Simulation summary

TiVC2 [R-3m] by DFT (r2SCAN) -> net magnetic moment 0.00 μB per formula unit
Ge$_2$VO$_6$ [C2/c] by r2SCAN+U -> net magnetic moment 1.00 μB per formula unit
BiNdO$_4$ [C2/c] by DFT (r2SCAN) (remark: 4f moments left out) -> net magnetic moment 0.00 μB per formula unit
TiHf$_2$C$_2$F$_2$ [R$\bar{3}$m] by r2SCAN+rVV10 -> net magnetic moment 0.00 μB per formula unit
Li2MnAlH6 [P-3m1] by DFT (r2SCAN) -> net magnetic moment 0.00 μB per formula unit
HfMnPb$_2$O$_6$ [R3] by DFT (r2SCAN) -> net magnetic moment 0.00 μB per formula unit
NaCuTe [I4mm] by r2SCAN+rVV10 -> net magnetic moment 0.00 μB per formula unit
Ti$_5$B$_4$C$_3$ [Cmmm] by DFT (r2SCAN) -> net magnetic moment 0.00 μB per formula unit
PbLa$_4$ [I4/m] by r2SCAN+rVV10 -> net magnetic moment 0.00 μB per formula unit
AlCsSi$_7$Te$_{12}$ [P1] by DFT-PBEsol -> net magnetic moment 0.00 μB per formula unit
NiMgAs [F$\bar{4}$3m] by r2SCAN+rVV10 -> net magnetic moment 0.00 μB per formula unit
HgMn$_3$S$_2$Se$_2$ [R3m] by hybrid DFT (HSE06) (remark: another spin order may be lower) -> net magnetic moment 15.00 μB per formula unit
Cs2CeB6O12 [R-3] by r2SCAN+rVV10 -> net magnetic moment 0.00 μB per formula unit
UHCl$_2$ [P6$_3$/mmc] by r2SCAN+rVV10 -> net magnetic moment 0.00 μB per formula unit
NiCuF$_4$ [P2$_1$/c] by DFT (r2SCAN) -> net magnetic moment 1.00 μB per formula unit
Au$_7$NiCa$_6$ [R$\bar{3}$] by DFT-PBE -> net magnetic moment 0.00 μB per formula unit
SnCr$_4$CuSe$_8$ [F$\bar{4}$3m] by DFT (r2SCAN) -> net magnetic moment 11.94 μB per formula unit
Mn$_2$GeSe$_4$ [I$\bar{4}$2m] by hybrid DFT (HSE06) -> net magnetic moment 0.00 μB per formula unit
VWSeTe$_3$ [P3m1] by DFT (LDA) (remark: another spin order may be lower) -> net magnetic moment 0.65 μB per formula unit
NbIn$_2$O$_5$ [P2$_1$/c] by DFT (r2SCAN) -> net magnetic moment 0.00 μB per formula unit
Rh$_2$Ba [Fd$\bar{3}$m] by DFT (LDA) (remark: doubtful) -> net magnetic moment 0.00 μB per formula unit
Co$_7$Ge [Pmm2] by DFT (r2SCAN) -> net magnetic moment 11.97 μB per formula unit
CeBaGe$_2$ [Cmcm] by DFT (r2SCAN) (remark: another spin order may be lower) -> net magnetic moment 1.78 μB per formula unit
Ba5V5O14 [P1] by r2SCAN+U -> net magnetic moment 7.00 μB per formula unit